First-principles data

Task: estimate the r²SCAN result for In3Mg5Ba2 in P-4m2, tetragonal.
Answer: bandwidth of hyperbolic dispersion 0.00 eV and absorptive part ε2 of the interband dielectric function averaged from 800 to 2500 nm 22